PbGaF5 in C2/c by DFT-r2SCAN => convex hull distance ΔE_hull 37 meV per atom, cohesive energy of the solid 4.18 eV per atom, mass density 5.81 g/cm3, spin-orbit-corrected formation energy per atom -2.690 eV per atom
Ba₆PtHf₅O₁₈ in R3̄m by the Bethe-Salpeter equation (on r2SCAN's bands) => BSE-calculated electron–hole binding energy of the lowest-lying spin-singlet exciton 1.903 eV, energy spacing from the lowest singlet exciton (S_1) to the first nondark one 1549 meV, energy of the lowest singlet exciton relative to the lowest triplet 383.1 meV
Sc3PdPt2Ga3 in P-62m by DFT-r2SCAN => mean Bader basin volume V_Bader of Sc 10.6 Å3, mean Bader basin volume V_Bader of Pd 20.8 Å3, mean Bader basin volume V_Bader of Pt 25.6 Å3, mean Bader basin volume V_Bader of Ga 16.9 Å3
melt-quenched amorphous Te₄₈Ge₂₈Se₂₄ by DFT-r2SCAN (remark: a learned potential made the glass) => static dielectric constant 17.1
Co2CrGe in Fm-3m, (110) surface by r2SCAN+rVV10 => γ_surf 2.5 J/m2
I4̄ Cu₂ZnSnSe₄(100) covered by P6̄m2 WC(101̄0) by r2SCAN+rVV10 => shortest interatomic distance across the interface 1.90 Å, potential step due to the interface dipole 0.838 eV
Ba₂GaHP₄O₁₄ in P1̄ by DFT-r2SCAN => heat of formation -2.6 eV per atom
Sc₂Ti₂CSb₂ in I4/mmm by DFT-r2SCAN => magnetic moment 0.0 μ_B/atom
Au₂PdAl in Fmmm by DFT-r2SCAN (remark: metallic, and in good metals electrons carry most of the heat) => ratio of bulk modulus to shear modulus 4.46, compressional wave velocity 3.79 km s⁻¹, transverse elastic wave velocity v_t 1.57 km s⁻¹, average elastic wave velocity v_m 1.78 km s⁻¹, Debye characteristic temperature 210 K, κ_min 0.61 W m-1 K-1
Ba₅TaN₅ in Pbcm by DFT-HSE06 => theoretical smallest direct gap 2.07 eV, bandgap calculated with spin–orbit coupling (SOC) 1.90 eV, theoretical min. direct gap (incl. SOC) 2.06 eV
(3 3 1) antifluorite K₂Te surface, K-terminated, with Te beneath by r2SCAN+rVV10 => out-of-plane displacement of outer potassium atoms (positive away from the slab centre) -0.01 Å
BeGeN2 in I-42d, C on N's site by r2SCAN with HSE06 band edges => no-phonon line energy for electron trapping by the defect in charge state 0 2.85 eV, Franck–Condon relaxation energy on electron trapping by the 0 charge state 0.83 eV, avg. phonon energy (e⁻ capture at q = 0) 83 meV, Huang–Rhys factor (lower bound) for electron capture in the 0 charge state 10.1, classical ΔE_b for nonradiative electron capture at charge 0 1.21 eV, PL peak position for radiative electron capture by the 0 charge state 2.01 eV
SrHf₂N₃ in Immm by DFT-r2SCAN => heat of formation -1.6 eV per atom
GeSi2 in P-3m1, +2.4% biaxial strain in the (0001) plane by r2SCAN0 => theoretical lowest direct bandgap 1.599 eV
melt-quenched amorphous Zr₀.₃₃₃₃O₀.₆₆₆₇, Li on the Zr site (LiZr), site-averaged by DFT-r2SCAN (remark: the same calculation in HSE06 failed its lab check; a learned potential made the glass) => trap level E_t − E_v (2−/1−) 1.13 eV, trap level E_t − E_v (3−/2−) 0.54 eV, trap level E_t − E_v (3−/1−) 0.84 eV
MgPtIn in P6̄2m by DFT-r2SCAN => magnitude of the In quadrupole coupling constant 137 MHz, frequency of the uppermost In NQR line 21.2 MHz